DFT results

We ran RPA@r2SCAN on MgPd2Zn in Fm-3m and found that its E$_{form}$ is -0.69 eV atom⁻¹. When Cs3Ca7Cl2F15 in Cmcm (no spin) is calculated with r²SCAN, the E$_{form}$ is -3.83 eV atom⁻¹. When BiPTl$_{2}$ in I$\bar{4}$2d is calculated with r²SCAN, the E$_{form}$ is 0.19 eV atom⁻¹. When Al$_{4}$BaO$_{7}$ in Pmn2$_{1}$ is calculated with r²SCAN, the E$_{form}$ is -3.29 eV atom⁻¹. We ran AM05 on V2PdCu in P4/mmm and found that its E$_{form}$ is -0.06 eV atom⁻¹. When AlB$_{4}$Ta in P6/mmm is calculated with r²SCAN, the E$_{form}$ is -0.37 eV atom⁻¹. We ran GGA-PBEsol on BiNbO$_{4}$ (bismuth orthoniobate) in C2/c and found that its E$_{form}$ is -2.17 eV atom⁻¹. When LiCuAl4 in I4/mmm is calculated with r²SCAN, the E$_{form}$ is -0.12 eV atom⁻¹. When Co$_{4}$Si$_{4}$TiV$_{3}$ in Pm is calculated with PET-OMat-S (machine-learned potential), the E$_{form}$ is -0.65 eV atom⁻¹. When I$_{6}$SbSrTl in P312 is calculated with r2SCAN+rVV10, the E$_{form}$ is -0.93 eV atom⁻¹. When F$_{6}$GeHg$_{3}$Te$_{2}$ in C2/m is calculated with r2SCAN+rVV10, the E$_{form}$ is -1.72 eV atom⁻¹. When CsYCdTe3 in Cmcm is calculated with r²SCAN, the E$_{form}$ is -1.32 eV atom⁻¹. We ran r2SCAN+D4 on ZnSeO3 in Pbca and found that its E$_{form}$ is -1.23 eV atom⁻¹. As measured, ZnSeO3 (phase not stated) has a formation enthalpy of -155.9 kcal/mol (298 K). We ran GGA-PBEsol on Lu2AgC in R-3m and found that its E$_{form}$ is -0.31 eV atom⁻¹. We ran r²SCAN on AgBePO4 in I-4 and found that its E$_{form}$ is -2.15 eV atom⁻¹. We ran r²SCAN on MnNi$_{3}$ in P6$_{3}$/mmc and found that its E$_{form}$ is -0.17 eV atom⁻¹.